Computed values

Sn substituting for Ga (site 2 of 6) in Ga6P5Sb (space group P3m1) (1 in 24) was studied in r²SCAN (remark: doubtful: the moment doesn't fit the electron count, so bands are partly filled on this k-mesh), where its net spin magnetization integrated over the cell equals 0.555 μ_B and its maximum site-projected spin moment equals 0.050 μ_B.
Within r²SCAN, Co_Fe in a sheet of yttrium iron fluoride (YFeF6) (with 25% cobalt) is found to have a net spin magnetization integrated over the cell of 19 μ_B and a maximum site-projected spin moment of 4.187 μ_B.
Within r²SCAN, neutral He_i in KH4MnO2Cl3 (space group P-1) (44-atom supercell) is found to have a net spin magnetization integrated over the cell of 20 μ_B and a maximum site-projected spin moment of 4.402 μ_B.
Within HISS, Nb_Ge in Cu2ZnGeTe4 (space group I-42m) (1 out of 5) is found to have a net spin magnetization integrated over the cell of 1 μ_B and a maximum site-projected spin moment of 0.857 μ_B.
Cu_Ca in lithium calcium magnesium chloride (Li2CaMgCl6) (space group R3) (1 out of 4) was studied in PBEsol, where its net spin magnetization integrated over the cell equals 1 μ_B and its maximum site-projected spin moment equals 0.536 μ_B.
Hf_Gd in GdH2O2Cl (space group P21/m) (1 out of 4) was studied in LDA+U+SOC (remark: doubtful), where its net spin magnetization integrated over the cell equals 21.75 μ_B, its maximum site-projected spin moment equals 6.870 μ_B and its maximum absolute local orbital moment equals 0.085 μ_B.
Within r²SCAN+rVV10, neutral V_Cl in Cs4Cl3Br (space group Pm-3m) (32-atom supercell) is found to have a net spin magnetization integrated over the cell of 1 μ_B and a maximum site-projected spin moment of 0.022 μ_B.
Within LDA, Zn substituting for B (4-fold site) in KB3H8 (space group P21/m) (16.7% Zn) is found to have a net spin magnetization integrated over the cell of 1 μ_B and a maximum site-projected spin moment of 0.406 μ_B.